- Li6BeO4 (P63mc), temperature: 300, bands: hse06, carriers: holes, doping: 19: strained cells' levels (r2SCAN, without spin-orbit coupling) deformation potential E_def of the valence band 2.2 eV
- InGeSbO6 (P4_2nm), temperature: 300, bands: hse06, carriers: holes, doping: 19: strained cells' levels (r2SCAN, without spin-orbit coupling) deformation potential E_def of the valence band 1.0 eV
- AgErTe2 (P-421m): DFT-r2SCAN (remark: 4f levels left out) deformation potential E_def of the valence band 1.8 eV, μh (AMSET, 600 K, second-best axis) 35 cm² V⁻¹ s⁻¹, electrical conductivity σ computed with AMSET for 10¹⁹ cm⁻³ hole doping at 600 K 103 S/cm
- LaInI4 (C2/m): strained cells' levels (r2SCAN, without spin-orbit coupling) deformation potential E_def of the valence band 3.1 eV